{"formula": "K3PdIn3O8", "sg": "R-3m", "xc": "r2SCAN", "volume of the unit cell (hexagonal axes) [Å³]": 671.9, "number of formula units Z": 3}
{"formula": "CuPt-ordered In2AsSb", "xc": "r2SCAN", "unit cell volume (hexagonal axes) [Å³]": 382.2, "number of formula units Z": 3}
{"formula": "cadmoselite (cadmium(II) selenide)", "xc": "r2SCAN", "unit-cell volume (Z = 2) [Å³]": 116.0, "volume per atom [Å³]": 29.00}
{"formula": "Ag8In", "sg": "I4/mmm", "xc": "PBEsol", "volume of the conventional unit cell [Å³]": 308.3, "number of atoms in the cell": 18}
{"formula": "Pd3ZnSb8", "sg": "R-3", "xc": "r2SCAN", "unit cell volume (hexagonal axes) [Å³]": 850.0, "number of formula units Z": 3}
{"formula": "BeCd3Se2Te2", "sg": "Fmm2", "xc": "r2SCAN", "unit cell volume (32 atoms) [Å³]": 908.2, "volume per atom [Å³]": 28.38}
{"formula": "YRh2B2C", "sg": "Fmmm", "xc": "r2SCAN", "conventional cell volume (24 atoms) [Å³]": 294.4}
{"formula": "LaIrSn2", "sg": "Cmcm", "xc": "r2SCAN", "unit cell volume [Å³]": 401.3, "number of atoms in the cell": 16}
{"formula": "In17PaMo2TcO36", "sg": "P1", "xc": "r2SCAN", "conventional cell volume (57 atoms) [Å³]": 710.2}
{"formula": "Li3AuZn", "sg": "C2/c", "xc": "PBEsol", "conventional cell volume (20 atoms) [Å³]": 292.9}
{"formula": "Cu2CdSiS2Te2", "sg": "Fmm2", "xc": "HSE06", "cell volume (Z = 4) [Å³]": 755.3, "volume per atom [Å³]": 23.60}
{"formula": "HfH2SeS", "sg": "C2/m", "xc": "vdW-DF-cx", "conventional cell volume (20 atoms) [Å³]": 409.2, "volume per atom [Å³]": 20.46}
{"formula": "YAgZn2", "sg": "Fm-3m", "xc": "PBEsol", "unit cell volume (Z = 4) [Å³]": 283.9}
{"formula": "Pb4Ga", "sg": "I4/mmm", "xc": "PBEsol", "unit cell volume [Å³]": 276.5, "number of formula units Z": 2, "volume per atom [Å³]": 27.65}
{"formula": "LiTiIn2", "sg": "P4/mmm", "xc": "r2SCAN", "unit-cell volume [Å³]": 74.32, "number of atoms in the cell": 4}
{"formula": "Sc4YN5", "sg": "R-3m", "xc": "r2SCAN", "cell volume V (hexagonal axes, 30 atoms) [Å³]": 362.8}
{"formula": "VTe4", "sg": "P4/mcc", "xc": "r²SCAN+rVV10", "conventional cell volume (10 atoms) [Å³]": 293.5}
{"formula": "BaTa2O3(PO4)2", "sg": "R-3m", "xc": "r2SCAN", "conventional cell volume (hexagonal axes) [Å³]": 706.6, "number of formula units Z": 3, "volume per atom [Å³]": 14.72}
{"formula": "Cr3CN2", "sg": "P-62m", "xc": "r2SCAN", "unit cell volume (6 atoms) [Å³]": 48.12, "volume per atom [Å³]": 8.020}
{"formula": "Ge4Bi3SbSe10", "sg": "Pm", "xc": "PBEsol", "volume of the unit cell [Å³]": 476.8, "number of atoms in the cell": 18}
{"formula": "YZr2W3Re3", "sg": "P-3m1", "xc": "r2SCAN", "conventional cell volume [Å³]": 330.5, "number of formula units Z": 2}
{"formula": "titanium orthosilicate", "sg": "Cmmm", "xc": "PBEsol+U", "unit cell volume [Å³]": 110.4, "number of atoms in the cell": 12, "volume per atom [Å³]": 9.203}
{"formula": "CaZnSi", "sg": "P6_3/mmc", "xc": "optPBE-vdW", "unit-cell volume (Z = 2) [Å³]": 128.6}
{"formula": "Sc2InAlN4", "sg": "P2/m", "xc": "rVV10", "unit cell volume [Å³]": 91.10, "number of atoms in the cell": 8}
{"formula": "Mg8Pd9Sn8", "sg": "F-43m", "xc": "r2SCAN", "unit cell volume (100 atoms) [Å³]": 2013, "volume per atom [Å³]": 20.13}
{"formula": "Zn2SSe", "sg": "F-43m", "xc": "PBE", "unit cell volume (64 atoms) [Å³]": 1396}
{"formula": "NaLiYScSeS3", "sg": "R3m", "xc": "r2SCAN", "cell volume V (hexagonal axes, Z = 3) [Å³]": 503.0}
{"formula": "D022 titanium trialuminide", "sg": "I4/mmm", "xc": "PET-MAD-S 1.6 (machine-learned potential)", "unit cell volume [Å³]": 125.2, "number of formula units Z": 2, "volume per atom [Å³]": 15.64}
{"formula": "ZnGa2TiO6", "sg": "Imm2", "xc": "r2SCAN", "unit cell volume (80 atoms) [Å³]": 863.2}
{"formula": "Mg5S3SeTe", "sg": "Imm2", "xc": "PBEsol", "unit cell volume [Å³]": 502.5, "number of formula units Z": 2, "volume per atom [Å³]": 25.12}
{"formula": "NbW2", "sg": "Cmme", "xc": "r2SCAN", "unit-cell volume [Å³]": 198.1, "number of atoms in the cell": 12}
{"formula": "KTbTl4Pb2", "sg": "I4/mmm", "xc": "r2SCAN", "conventional cell volume [Å³]": 461.1, "number of atoms in the cell": 16}